DFT-PBEsol gives MnP (space group No. 62) (remark: doubtful: the cells may be in different spin or electronic states, so their differences needn't come from the stated change) a unit cell volume of 88.56 Å³, a number of atoms in the cell of 8 and a volume per atom of 11.07 Å³.

DFT (r2SCAN) gives Re₃Ru₂OsB₉ (space group No. 156) a unit cell volume (30 atoms) of 285.3 Å³.